[HSE] orthorhombic strontium tetraborate (#31): phonon MFP at 50% of cumulative κL at 300 K from the HSE06 Boltzmann transport equation = 46.6 nm, isotopically pure mean κL at 300 K (HSE06, BTE) = 13.08 W/mK, 4ph share of the total scattering rate of heat-carrying phonons at 300 K (HSE06 phonon BTE) = 4.1 %